Q: What does DFT-r2SCAN give for orthorhombic CuInHfS₄ in Imma, no. 74 (at 300 kelvin)?
A: The median free path ℓ of the phonons that carry heat is 98 nm, the median heat-carrier speed is 2.4 km s⁻¹ and the median phonon lifetime (heat-carrying modes) is 36 ps.

Task: estimate the DFT-r2SCAN result for orthorhombic YCoB₂ in Pnma, no. 62 (at 600 kelvin).
Answer: median free path ℓ of the phonons that carry heat 40 nm, median heat-carrier speed 3.8 km s⁻¹ and median phonon lifetime (heat-carrying modes) 11 ps

Task: estimate the DFT-r2SCAN result for cubic Sr₄Al₆O₁₂S in I4̄3m, no. 217 (at 300 kelvin).
Answer: median free path ℓ of the phonons that carry heat 2.7 nm, median heat-carrier speed 2.4 km s⁻¹ and median phonon lifetime (heat-carrying modes) 1.3 ps

Task: estimate the r²SCAN+rVV10 result for rhombohedral RbTmS₂ in R3̄m, no. 166 (at 300 kelvin).
Answer: median free path ℓ of the phonons that carry heat 29 nm, median heat-carrier speed 2.0 km s⁻¹ and median phonon lifetime (heat-carrying modes) 14 ps

Q: What does r²SCAN+rVV10 give for trigonal SnB₂O₃F₂ in P31m, no. 157 (at 600 kelvin)?
A: The median free path ℓ of the phonons that carry heat is 13 nm, the median heat-carrier speed is 3.0 km s⁻¹ and the median phonon lifetime (heat-carrying modes) is 4.1 ps.

Q: What does DFT-r2SCAN give for orthorhombic Gd₃InO₆ in Cmc2₁, no. 36 (at 600 kelvin)?
A: The median free path ℓ of the phonons that carry heat is 20 nm, the median heat-carrier speed is 2.4 km s⁻¹ and the median phonon lifetime (heat-carrying modes) is 6.8 ps.

Q: What does DFT-r2SCAN give for rhombohedral SrLa₂ZrO₆ in R3, no. 146 (at 300 kelvin)?
A: The median free path ℓ of the phonons that carry heat is 72 nm, the median heat-carrier speed is 2.9 km s⁻¹ and the median phonon lifetime (heat-carrying modes) is 21 ps.

Q: What does DFT-r2SCAN give for triclinic ordered Ga₁.₇₅Al₀.₂₅O₃ in P1̄, no. 2 (at 300 kelvin)?
A: The median free path ℓ of the phonons that carry heat is 110 nm, the median heat-carrier speed is 3.8 km s⁻¹ and the median phonon lifetime (heat-carrying modes) is 22 ps.